Computed values

compound & symmetry & case & theory & result \\
\hline
Y4ON3 & Pm-3m, cubic & start: r²SCAN & G₀W₀@r2SCAN & G0W0 electron lifetime at 2 eV 5.0 fs; λ_IMFP of electrons at an energy of 2 eV (G0W0) 4.0 nm; G0W0 quasiparticle lifetime of holes 2 eV below the Fermi level 30.7 fs; hot-hole inelastic mean free path λh at 2 eV from one-shot GW 10.6 nm; λ_IMFP of electrons at an energy of 5 eV (G0W0) 0.9 nm \\
HfZr & P-6m2, hexagonal & - & G₀W₀@r2SCAN & G0W0 electron lifetime at 2 eV 3.5 fs; λ_IMFP of electrons at an energy of 2 eV (G0W0) 1.3 nm; λ_IMFP of electrons at an energy of 5 eV (G0W0) 0.5 nm; G0W0 quasiparticle lifetime of holes 2 eV below the Fermi level 3.5 fs; hot-hole inelastic mean free path λh at 2 eV from one-shot GW 1.3 nm \\
Au3In & Pmmn, orthorhombic & - & G₀W₀@r2SCAN & G0W0 electron lifetime at 2 eV 19.9 fs; λ_IMFP of electrons at an energy of 2 eV (G0W0) 20.7 nm; λ_IMFP of electrons at an energy of 5 eV (G0W0) 4.5 nm; G0W0 quasiparticle lifetime of holes 2 eV below the Fermi level 15.3 fs; hot-hole inelastic mean free path λh at 2 eV from one-shot GW 12.7 nm \\
YAu3 & Pmmn, orthorhombic & - & G₀W₀@r2SCAN & G0W0 electron lifetime at 2 eV 10.6 fs; λ_IMFP of electrons at an energy of 2 eV (G0W0) 5.6 nm; λ_IMFP of electrons at an energy of 5 eV (G0W0) 1.1 nm; G0W0 quasiparticle lifetime of holes 2 eV below the Fermi level 9.4 fs; hot-hole inelastic mean free path λh at 2 eV from one-shot GW 5.0 nm \\
BaIrSi & P4/nmm, tetragonal & - & G₀W₀@r2SCAN & G0W0 electron lifetime at 2 eV 3.5 fs; λ_IMFP of electrons at an energy of 2 eV (G0W0) 1.0 nm; λ_IMFP of electrons at an energy of 5 eV (G0W0) 0.6 nm; G0W0 quasiparticle lifetime of holes 2 eV below the Fermi level 5.5 fs; hot-hole inelastic mean free path λh at 2 eV from one-shot GW 1.63 nm \\
SrPdAl4 & Pmma, orthorhombic & start: r²SCAN & G₀W₀@r2SCAN & G0W0 electron lifetime at 2 eV 8.97 fs; λ_IMFP of electrons at an energy of 2 eV (G0W0) 4.9 nm; G0W0 quasiparticle lifetime of holes 2 eV below the Fermi level 11.2 fs; hot-hole inelastic mean free path λh at 2 eV from one-shot GW 6.1 nm; λ_IMFP of electrons at an energy of 5 eV (G0W0) 1.0 nm \\
Pd4Pt4Sn & I4/mmm, tetragonal & - & G₀W₀@r2SCAN & G0W0 electron lifetime at 2 eV 6.9 fs; λ_IMFP of electrons at an energy of 2 eV (G0W0) 5.9 nm; λ_IMFP of electrons at an energy of 5 eV (G0W0) 1.96 nm; G0W0 quasiparticle lifetime of holes 2 eV below the Fermi level 2.6 fs; hot-hole inelastic mean free path λh at 2 eV from one-shot GW 0.6 nm \\
Rh2SnAs & P2_1/c, monoclinic & - & G₀W₀@r2SCAN & G0W0 electron lifetime at 2 eV 10.7 fs; λ_IMFP of electrons at an energy of 2 eV (G0W0) 4.7 nm; λ_IMFP of electrons at an energy of 5 eV (G0W0) 1.2 nm; G0W0 quasiparticle lifetime of holes 2 eV below the Fermi level 8.5 fs; hot-hole inelastic mean free path λh at 2 eV from one-shot GW 1.1 nm \\
Ag3GeS4 & I-42m, tetragonal & - & G₀W₀@r2SCAN & G0W0 electron lifetime at 2 eV 10.8 fs; λ_IMFP of electrons at an energy of 2 eV (G0W0) 3.6 nm; λ_IMFP of electrons at an energy of 5 eV (G0W0) 0.8 nm; G0W0 quasiparticle lifetime of holes 2 eV below the Fermi level 1.1 fs; hot-hole inelastic mean free path λh at 2 eV from one-shot GW 0.3 nm \\
Nb2Si & I4/mcm & - & G₀W₀@r2SCAN & G0W0 electron lifetime at 2 eV 6.4 fs; λ_IMFP of electrons at an energy of 2 eV (G0W0) 2.6 nm; λ_IMFP of electrons at an energy of 5 eV (G0W0) 0.6 nm; G0W0 quasiparticle lifetime of holes 2 eV below the Fermi level 6.4 fs; hot-hole inelastic mean free path λh at 2 eV from one-shot GW 1.5 nm \\